First-principles data

compound, symmetry, theory, result
Ca-La-Rh compound CaLaRh, P3m1, r²SCAN+rVV10, layer thickness between outermost atomic planes 2.97 Å; lattice strain on going from bulk to free-standing monolayer 1.5 %; layer-to-layer distance in the crystal 6.65 Å; nearest atom-pair distance across the interlayer gap 4.24 Å
AsSe2, C2/m, r²SCAN+rVV10, layer thickness between outermost atomic planes 3.08 Å; lattice strain on going from bulk to free-standing monolayer 0.0 %; layer-to-layer distance in the crystal 5.32 Å; nearest atom-pair distance across the interlayer gap 3.53 Å
Rh-Bi compound RhBi2, P-1, r²SCAN+rVV10, layer thickness between outermost atomic planes 3.28 Å; layer-to-layer distance in the crystal 6.31 Å; nearest atom-pair distance across the interlayer gap 3.58 Å
BaSn3As3, R-3, r²SCAN+rVV10, layer thickness between outermost atomic planes 7.08 Å; lattice strain on going from bulk to free-standing monolayer 1.8 %; layer-to-layer distance in the crystal 10.16 Å; nearest atom-pair distance across the interlayer gap 3.69 Å
HfSnBr6 (hafnium tin bromide), P-31c, r²SCAN+rVV10, layer thickness between outermost atomic planes 3.05 Å; lattice strain on going from bulk to free-standing monolayer 0.2 %; layer-to-layer distance in the crystal 6.12 Å; nearest atom-pair distance across the interlayer gap 3.74 Å
PtAuSe4 (platinum gold selenide), C2/m, r²SCAN+rVV10, layer thickness between outermost atomic planes 2.85 Å; lattice strain on going from bulk to free-standing monolayer -2.5 %; layer-to-layer distance in the crystal 4.89 Å; nearest atom-pair distance across the interlayer gap 2.87 Å
Hf2SeS3, P-3m1, r²SCAN+rVV10, layer thickness between outermost atomic planes 3.24 Å; lattice strain on going from bulk to free-standing monolayer 0.0 %; layer-to-layer distance in the crystal 5.99 Å; nearest atom-pair distance across the interlayer gap 3.63 Å
Ni2ZrTe3 (nickel zirconium telluride), P21/m, r²SCAN+rVV10, layer thickness between outermost atomic planes 3.82 Å; layer-to-layer distance in the crystal 6.68 Å; nearest atom-pair distance across the interlayer gap 3.84 Å
P (elemental phosphorus), P-3m1, r²SCAN+rVV10, layer thickness between outermost atomic planes 1.23 Å; lattice strain on going from bulk to free-standing monolayer -0.2 %; layer-to-layer distance in the crystal 4.66 Å; nearest atom-pair distance across the interlayer gap 3.92 Å
NiS2 (nickel disulphide), P21/c, r²SCAN+rVV10, layer thickness between outermost atomic planes 1.17 Å; layer-to-layer distance in the crystal 3.55 Å; nearest atom-pair distance across the interlayer gap 3.07 Å